Simulation summary

Ta3Mo2Au (P4/mmm) | r²SCAN | distance between the nearest tantalum and molybdenum atoms 2.73 angstrom | distance between the nearest tantalum and gold atoms 2.87 angstrom
La2 Mg1 O6 W1 (P-1) | r2SCAN+U (remark: has imaginary modes) | largest imaginary phonon frequency -69 cm⁻¹ | maximum phonon wavenumber 725 cm⁻¹
Ag1 Nb5 (Cmmm), +3% uniaxial deformation along [100], cell otherwise fixed | MACE-MPA-0 (machine-learned potential) | E(ε) − E(0) 9.319 meV per atom | uniaxial stress (tension positive) 5.388 GPa
(11-20)-oriented Ag1 In1 Ti1 surface (P63/mmc), film 9.3 angstroms in thickness | GGA-PBEsol | calculated energy band gap 0.00 eV